We ran r²SCAN+rVV10 with HSE06 band edges on a P4/nmm TmOI(001)/F$\bar{4}$3m InP(100) stack (remark: 4f levels left out) and found that its hole barrier from TmOI into InP is -1.54 eV and its electron barrier from InP into TmOI is 1.09 eV.
We ran r²SCAN+rVV10 with HSE06 band edges on a P4$_2$/mnm SnO$_2$(110)/F$\bar{4}$3m AlP(110) stack and found that its hole barrier from SnO$_2$ into AlP is -1.94 eV and its electron barrier from AlP into SnO$_2$ is -1.35 eV.
We ran r²SCAN+rVV10 with HSE06 band edges on a Pnna GeAsSe(001)/I4/mmm Ca$_4$P$_2$O(001) stack and found that its hole barrier from GeAsSe into Ca$_4$P$_2$O is -1.17 eV and its electron barrier from Ca$_4$P$_2$O into GeAsSe is -0.933 eV.
We ran r²SCAN+rVV10 with HSE06 band edges on Pnma YScO3(001) on Cmc21 Sr2Nb2O7(010) and found that its hole barrier from YScO$_3$ into Sr$_2$Nb$_2$O$_7$ is 1.92 eV and its electron barrier from Sr$_2$Nb$_2$O$_7$ into YScO$_3$ is 4.18 eV.